Computed values

When VCr2Co5 in I4/mmm is calculated with r2SCAN+SOC, the orbital magnetic moment of vanadium with spins along c is -0.023 μ_B and the V orbital moment for magnetization along the a axis is -0.020 μ_B.
We ran DFT-r2SCAN on a configurationally random alloy of CdSi(As0.625P0.375)2 in I-42d and found that its V/N is 22.9 Å^3/atom.
We ran DFT-r2SCAN on NbV2Mo6 in P-1 and found that its ε1 at 633 nm is -3.2 and its ε″(633 nm) is 29.
We ran DFT-r2SCAN on Cu4ScInAl2S4Se4 in C2 (+2% biaxial strain parallel to (100)) and found that its mh* (harmonic average over directions) is 1.218 m_e, its ΔE vs. the undeformed cell is 5.806 meV per atom and its mean in-plane normal stress in the tension-positive convention is 2.277 GPa.
We ran r2SCAN+rVV10 on Rb5PtO2Se in P4/mmm and found that its electric field gradient Vzz at O is -8.40 ×10²¹ V/m², its EFG asymmetry parameter η at the O site is 0.09, its magnitude of the O quadrupole coupling constant is 5.20 MHz, its frequency of the uppermost O NQR line is 1.56 MHz, its electric field gradient Vzz at Se is 0.177 ×10²¹ V/m² and its EFG asymmetry parameter η at the Se site is 0.26.
We ran Eliashberg theory (on r2SCAN's linear response, with PBEsol's spin-orbit correction) on IST in Immm and found that its r2SCAN electronic specific heat coefficient γ, including any spin-orbit correction is 5.75 mJ/(mol K²), its superconducting transition temperature from anisotropic Eliashberg theory in r2SCAN, including any correction for spin-orbit coupling is 0.4 K, its electron-phonon mass enhancement parameter λ at the r2SCAN level, after any spin-orbit coupling correction is 0.45, its isotropic Eliashberg Tc (r2SCAN, SOC-corrected where applicable) is 0.4 K, its defect-free London length λL calculated with r2SCAN, including the spin-orbit correction if any is 42 nm and its intrinsic coherence length ξ0 (r²SCAN, SOC-corrected where applicable) is 2834 nm.
When LaInSeS in Pm (in the LaAlSeS lattice) is calculated with DFT-PBEsol (remark: without LO-TO splitting), the highest phonon wavenumber at q = 0 (without LO–TO splitting) is 231 cm^-1.
We ran r2SCAN+rVV10 on ZrTe4Cl6 in P-1 and found that its Zr–Cl nearest-neighbor distance is 2.45 Å and its nearest-neighbour Te–Te distance is 2.70 Å.
When ordered Rb0.75K0.25H in Pm-3m is calculated with PET-OMAD-S (machine-learned potential), the VRH shear modulus G is 8.66 GPa, the aggregate Young's modulus Y (VRH) is 20.35 GPa, the C11 is 25.23 GPa, the C12 is 3.04 GPa, the C44 is 7.33 GPa and the isotropic Poisson ratio (VRH) is 0.175.
We ran DFT-HSE06 on a neutral vacancy on the boron sublattice in Ba2Ir2BGe2 in C2/m (28-atom supercell, referenced to the pure elements) (remark: doubtful: it includes the strain energy of another functional's geometry) and found that its energy of formation is 1.53 eV.
When Ba3Al2N4 in C2/c (evaluated at temperature T = 300 K) is calculated with DFT-r2SCAN, the frequency below which phonons contribute 50% of κL is 66 cm^-1 and the frequency below which phonons contribute 90% of κL is 387 cm^-1.
We ran r2SCAN+rVV10 with HSE06 band edges on a Pb(110) (Fm-3m) contact on InGaAs2(100) (P-4m2) [zincblende (110)] (remark: this method failed a lab check: a barrier's change between two metals on one substrate) and found that its Schottky barrier to the conduction band is 0.24 eV and its Schottky barrier to the valence band is 0.32 eV.